YGaO₃ (I4/mcm) was studied in DFT (PBEsol), where its volume of the unit cell equals 217.1 Å³ and its number of atoms in the cell equals 20.
Within r2SCAN meta-GGA, YMoTlB3 (P-3m1) is found to have a volume of the unit cell of 162.2 Å³ and a number of atoms in the cell of 12.
SrMnGe₂ (P2₁/m) was studied in r2SCAN meta-GGA, where its volume of the unit cell equals 178.6 Å³ and its number of formula units Z equals 2.
TiTaGaN (P6̄m2) was studied in r2SCAN meta-GGA, where its volume of the unit cell (8 atoms) equals 106.4 Å³.
Within r2SCAN meta-GGA, NbRu₂Pd (P4/mmm) is found to have a volume of the unit cell of 58.64 Å³ and a number of formula units Z of 1.
Within DFT (PBEsol), GeSc₂SeTe₃ (Imm2) is found to have a volume of the unit cell (Z = 2) of 372.9 Å³.
La2PtO4 (I4/mmm) was studied in DFT (PBE), where its volume of the unit cell equals 215.2 Å³ and its number of atoms in the cell equals 14.
Within r2SCAN+rVV10, TlI (P6₃/mmc) is found to have a volume of the unit cell of 167.9 Å³ and a number of formula units Z of 2.
NaCaAcCl6 (P3) was studied in r2SCAN meta-GGA, where its volume of the unit cell (9 atoms) equals 221.9 Å³.
Ca2Ge3O8 (C2/m) was studied in r2SCAN meta-GGA, where its volume of the unit cell (Z = 2) equals 303.7 Å³.
Pd₃AgAuSn (Pm) was studied in r2SCAN+SOC, where its volume of the unit cell equals 99.09 Å³ and its number of atoms in the cell equals 6.
Within r2SCAN meta-GGA, CaGa₂S₄ (Cccm) is found to have a volume of the unit cell (Z = 4) of 621.0 Å³.
Within LAK, rock-salt GeS is found to have a volume of the unit cell of 168.2 Å³ and a number of atoms in the cell of 8.
Pd₅Se₄ (I4/m) was studied in DFT-LDA, where its volume of the unit cell equals 308.3 Å³ and its number of formula units Z equals 2.
BaPbMo₂O₈ (I4̄) was studied in DFT (PBEsol), where its volume of the unit cell (24 atoms) equals 372.6 Å³.
Ba2In6Cd (P-3m1) was studied in DFT (PBEsol), where its volume of the unit cell (9 atoms) equals 255.8 Å³.
Within r2SCAN meta-GGA, RaIn₂Po₄ (Fddd) is found to have a volume of the unit cell (224 atoms) of 9782 Å³.
InGaS2 (R3m) was studied in DFT-LDA, where its volume of the unit cell (hexagonal axes) equals 273.2 Å³, its number of formula units Z equals 3 and its volume per atom equals 22.77 Å³.
Zr₅Sc₃Pb₈ (Cm) was studied in DFT (PBEsol), where its volume of the unit cell (32 atoms) equals 770.2 Å³.
Within PBE+U, Ni7PbO12 (R-3) is found to have a volume of the unit cell (hexagonal axes) of 586.8 Å³, a number of atoms in the cell of 60 and a volume per atom of 9.780 Å³.
NaAlSbH (P6₃mc) was studied in HSE06 hybrid DFT, where its volume of the unit cell equals 179.3 Å³ and its number of formula units Z equals 2.
Cs₂TlMnH₆ (Fm3̄m) was studied in DFT (PBEsol), where its volume of the unit cell equals 655.9 Å³ and its number of formula units Z equals 4.
Ga₂B₃N₃As₂ (Cm) was studied in DFT (PBE), where its volume of the unit cell equals 225.5 Å³ and its number of atoms in the cell equals 20.
Within r2SCAN meta-GGA, Ta₃C₂N (P6₃/mmc) is found to have a volume of the unit cell (12 atoms) of 133.0 Å³.
Within DFT-LDA, Al6N5P (P-6m2) is found to have a volume of the unit cell of 195.4 Å³ and a number of formula units Z of 1.
Within r2SCAN meta-GGA, BePdF₆ (P2₁/c) is found to have a volume of the unit cell (Z = 4) of 377.0 Å³.
Within DFT (PBEsol), CoCu (Pmmn) is found to have a volume of the unit cell (4 atoms) of 43.36 Å³.
Within DFT (PBEsol), Cd₃Hg₂Te₅ (Imm2) is found to have a volume of the unit cell of 687.5 Å³, a number of formula units Z of 2 and a volume per atom of 34.38 Å³.
Within PET-OMAD-S (machine-learned potential), Cs4OI2 (I4/mmm) is found to have a volume of the unit cell (Z = 2) of 627.1 Å³.
Within WC, TiMo (Cmmm) is found to have a volume of the unit cell (Z = 2) of 61.87 Å³ and a volume per atom of 15.47 Å³.
Ta₅WCN₅ (P3m1) was studied in SevenNet-0 (machine-learned potential), where its volume of the unit cell equals 131.2 Å³, its number of atoms in the cell equals 12 and its volume per atom equals 10.94 Å³.
molybdomenite (PbSeO₃) was studied in SevenNet-l3i5 (machine-learned potential), where its volume of the unit cell (Z = 2) equals 170.9 Å³.